DFT results

Crystal & Symmetry & System & Functional & Remark & Result \\
\hline
tetragonal CdTe$_2$Zn & I$\bar{4}$2d & - & r²SCAN+rVV10 & - & electron DOS mass m$_{de}$ 0.10 mₑ; effective density of states in the conduction band at room temperature 8.4e+17 cm^-3; E$_{CB2}$ − E$_{CB1}$ 1.10 eV; hole mass 0.54 mₑ; valence-band density-of-states effective mass 1.2 mₑ; effective density of states for holes at room temperature 3.1e+19 cm^-3 \\
monoclinic Cl$_2$Cs$_2$F$_4$Tc & C2/m & - & r²SCAN+rVV10 & - & electron DOS mass m$_{de}$ 32 mₑ; effective density of states in the conduction band at room temperature 4.6e+21 cm^-3; spacing of the two lowest conduction bands in the spin channel of the CBM 0.00 eV; valence-band density-of-states effective mass 28 mₑ; effective density of states for holes at room temperature 3.7e+21 cm^-3; separation of the two highest valence bands in the VBM spin channel 0.13 eV \\
RbCdInBr6 & P312 & - & PET-OMAD-S (machine-learned potential) & - & Voigt–Reuss–Hill shear modulus 4.48 GPa; Hill Young's modulus E$_H$ 11.84 GPa; elastic stiffness constant C$_{11}$ 29.28 GPa; elastic stiffness constant C$_{12}$ 14.35 GPa; elastic stiffness constant C$_{13}$ 9.04 GPa; elastic stiffness constant C$_{33}$ 7.54 GPa \\
AmZrF6 & Cmme & - & r2SCAN & - & formation energy relative to the convex hull 0.0 meV per atom; cohesion energy 5.64 eV/atom; density ρ 6.62 g/cm³; spin-orbit-corrected formation energy per atom -3.954 eV/atom \\
orthorhombic Mn$_2$RhSc$_3$Si$_3$ & Amm2 & - & r2SCAN & - & DOS(E$_F$) 0.45 per eV per atom \\
indium monophosphide & - & interstitial Ge (Ge$_{i}$) diffusion, zinc-blende, doubly positive & HSE06 & - & 3D migration barrier 1.37 eV \\
monoclinic CeNpRb$_2$S$_4$ & P2/m & - & r²SCAN+rVV10 & - & formation energy -2.03 eV/atom \\
delta-MoN & P63mc & - & B3LYP & - & magnetization M 0.00 μB/atom \\
triclinic Ca$_2$[B$_3$O$_3$(OH)$_6$](OH)·3H$_2$O & P$\bar{1}$ & - & r2SCAN & - & per-atom electron population of the occupied H(1s) states 0.4; occupied H 1s band centre relative to the VBM -6.31 eV; per-atom electron population of the occupied B(2p) states 1.1; occupied B 2p band centre relative to the VBM -5.13 eV; per-atom electron population of the occupied O(2p) states 5.0; occupied O 2p band centre relative to the VBM -2.97 eV \\
monoclinic Nb$_2$Se$_3$ & P2$_1$/m & - & PBEsol & - & density of electronic states g(E) within roughly 0.2 eV on either side of the Fermi level 0.416 states/eV per atom; Voigt–Reuss–Hill shear modulus 52.37 GPa; Hill Young's modulus E$_H$ 131.4 GPa; Poisson's ratio (Hill) 0.254; longitudinal wave velocity of the polycrystalline aggregate 4.699 km s⁻¹; polycrystalline shear wave velocity 2.697 km s⁻¹ \\
P63/mmc Ru(10-10) on P4mm PbTiO3(100) & - & - & r²SCAN+rVV10 with HSE06 band edges & this method failed a lab check: a barrier's change between two metals on one substrate & n-type SBH 0.87 eV; p-type SBH 1.99 eV \\
monoclinic Se$_5$Te & C2 & - & r²SCAN and r²SCAN+rVV10 & signs depend on the cell's orientation & bare electronic contribution to r$_{22}$ -8.86 pm/V; bare electronic contribution to r$_{61}$ 7.95 pm/V; bare electronic contribution to r$_{12}$ 7.79 pm/V; bare electronic contribution to r$_{63}$ 0.73 pm/V; bare electronic contribution to r$_{32}$ -0.13 pm/V; bare electronic contribution to r$_{43}$ -0.20 pm/V \\
Ni2Fe2Co2Pd & Pm & Pm order with 46% unlike pairs & WC & - & calculated E$_g$ 0.00 eV \\
monoclinic As$_2$O$_6$U & C2/m & - & mBJ & - & calculated E$_g$ 1.59 eV \\
monoclinic AsMnS & P2$_1$/c & - & r2SCAN & - & formation energy -0.52 eV/atom \\
hexagonal N$_3$Sc$_4$Sn & P6$_3$/mmc & - & r2SCAN & - & average Sc Bader charge 1.73 e; average Sn Bader charge -1.10 e; average N Bader charge -1.94 e \\